Q: What does r2SCAN give for Ce2ScB6C3 (P6/mmm)?
A: The Re ε_r at 633 nm wavelength is -1.1 and the imaginary part of the dielectric function at 633 nm is 19.

Task: estimate the HSE06 result for TlCuTiSe3 (P21/m).
Answer: calculated E_g^dir 0.96 eV, calculated band gap with SOC 0.77 eV and calculated minimum direct band gap with spin-orbit coupling 0.90 eV

Task: estimate the r2SCAN result for Mg2TiTaN4 (P2/m).
Answer: reflectance at 450 nm 33 %, reflectance at 550 nm 23 %, reflectance at 633 nm 15 % and reflectance at 650 nm 14 %

Q: What does r2SCAN give for Ba2CaPt9 (R-3m)?
A: The occupation n_5p per Ba atom is 6.0, the barium 5p band centre (filled states only, Fermi level at zero) is -13.13 eV, the occupation n_5d per Pt atom is 9.1 and the platinum 5d band centre (filled states only, Fermi level at zero) is -3.11 eV.

Q: What does r2SCAN+rVV10 give for BaCeAgSe2S (Cmcm)?
A: The V_zz at the Se nucleus is 11.6 ×10²¹ V/m², the EFG asymmetry (Se) is 0.05, the V_zz at the S nucleus is -5.17 ×10²¹ V/m², the EFG asymmetry (S) is 0.93, the S quadrupolar coupling magnitude is 8.68 MHz and the maximum sulfur nuclear quadrupole resonance (NQR) frequency is 4.93 MHz.

Q: What does MEAM (force field) give for MoPd8 (I4/mmm)?
A: The volume per atom is 14.8 Å3/atom.

Task: estimate the r2SCAN+rVV10 result for InGaP2 (001) [zincblende (100)] on an AgAuF4 (100) substrate.
Answer: work of separation W_sep 2.35 J m⁻², smallest cross-interface atomic separation 1.78 Å and interfacial dipole shift -1.17 eV

Task: estimate the r2SCAN+rVV10 result for PbSiSe3 (C2/m).
Answer: electron m* (∥ b) 0.32 mₑ, effective mass m_n* for electrons 17° away from the a axis 0.38 mₑ and electron effective mass m_e* at 17° from the (001) normal 0.64 mₑ